[HSE06] monoclinic BaFeMo2O8 [#12]: theoretical band gap = 2.37 eV
[MACE-MPA-0 (machine-learned potential)] trigonal Ba2NiLi3Si2 [#156]: bulk modulus = 39 GPa
[r²SCAN] Ag5ZnF8 [I-4]: convex hull distance ΔE_hull = 26 meV/atom, E_coh = 3.12 eV atom⁻¹, mass per unit volume = 6.90 g cm⁻³
[GW (G0W0@HSE06)] monoclinic BaPt2P3 [#14]: theoretical band gap = 0.53 eV
[r²SCAN] rhombohedral HfNbC2 [#166]: plasma energy = 5.84 eV, v_F,rms = 7.10 ×10⁵ m/s, resistivity–mean free path product (ρλ) = 10.6 ×10⁻¹⁶ Ω m², smallest principal plasma frequency = 5.75 eV, ω_p,max = 6.02 eV, product of bulk resistivity and mean free path (ρ_0λ) along the optimal axis = 9.82 ×10⁻¹⁶ Ω m²
[HSE06] tetragonal Ca3SnSe4 [#123], under 2 GPa pressure: lattice parameter a = 4.168 Å, lattice parameter c = 11.83 Å, mass per unit volume = 4.484 g cm⁻³, average nearest-neighbour interatomic distance = 2.942 Å, shortest Se nearest-neighbour distance = 2.933 Å, longest Se bond length in the first coordination shell = 2.981 Å
[r²SCAN] tetragonal Rh2WO6 [#136]: R at λ = 450 nm = 35 %, R at λ = 550 nm = 40 %, R at λ = 633 nm = 39 %, R at λ = 650 nm = 39 %
[r²SCAN] tetragonal Y2MgGe2 [#127]: plasma energy ħω_p along a = 2.3 eV, Drude plasma energy ħω_p in the c direction = 3.3 eV
[r2SCAN+rVV10] cubic aluminum arsenide (110)/cubic copper tantalum selenide (110) stack: interface separation energy = 0.826 J m⁻², shortest interatomic distance across the interface = 2.31 Å, interface dipole potential = 0.443 eV
[PET-OMAD-S (machine-learned potential)] trigonal Zr6C [#162]: formation energy = -0.24 eV atom⁻¹
[r²SCAN] tetragonal TiVSb [#139]: D(E_F) with spin-orbit interaction = 0.63 per eV per atom
[r2SCAN + spin-orbit coupling] rhombohedral Co3Se8 [#148]: orbital moment per Co atom (M ∥ c) = 0.022 μB, orbital moment of Co for a-axis magnetisation = 0.019 μB